First-principles data

crystal & theory & mass per unit volume [g/cc] & atomic density (N) [atoms/nm³] & average cation CN \\
\hline
amorphous 53.3SiO$_2$–35.6SrO–11.1Sc$_2$O$_3$ (mol%) & a learned potential & 3.394 & 69.575 & 5.358 \\